Simulation summary

V$_{6}$WAl$_{2}$ (space group P$\bar{3}$1m, trigonal) | r2SCAN (remark: metallic, and in good metals electrons carry most of the heat) | average speed of sound 3.18 km s⁻¹ | Debye temperature 392 K | theoretical minimum κ$_{L}$ 1.1 W/(m·K)
Ba$_{4}$GaO (space group P2$_{1}$/m, monoclinic) | r2SCAN | Ba–O nearest-neighbor distance 2.51 Å | Ba–Ga nearest-neighbor distance 3.25 Å
NiSn(BO3)2 (space group R-3) | r2SCAN+U | B–O nearest-neighbor distance 1.38 Å | Sn–O nearest-neighbor distance 2.07 Å | Ni–O nearest-neighbor distance 2.09 Å
Cs$_{2}$Co$_{3}$ScF$_{12}$ (space group P$\bar{1}$, triclinic) | r2SCAN+U | energy above the convex hull 0.0 meV per atom | theoretical density 4.10 g cm⁻³
NaCl-type radium sulphide | r2SCAN+rVV10 | energy above the convex hull 0.0 meV per atom | cohesive energy 4.66 eV/atom | theoretical density 6.00 g cm⁻³ | energy of formation including the spin-orbit interaction -2.288 eV/atom [experiment: density = 6.03 g/cm³]
alpha-quartz SiO2 (space group P3221), vacancy of O next to a vacancy of Si | PBE0 | metastable (+/0) charge transition level above the VBM 1.61 eV
Ag$_{5}$Au (space group Amm2, orthorhombic) | r2SCAN | reflectivity (450 nm) 74 % | reflectivity (550 nm) 90 % | reflectivity (633 nm) 92 % | reflectivity (650 nm) 92 %
MgCoIrGa (space group F$\bar{4}$3m, cubic) | r2SCAN | largest on-site spin moment (sphere-integrated) 1.36 μB